{"formula": "TiSbSe3", "sg": "Pnma", "case": "121Sb Mössbauer spectrum", "xc": "r²SCAN+rVV10", "isomer shift at Sb nuclei (InSb standard) [mm/s]": -5.09, "antimony nuclear quadrupole coupling e²Qq [mm/s]": 9.39, "V_zz(Sb) [×10²¹ V/m²]": -21.4, "Sb-site field-gradient asymmetry parameter": 0.26}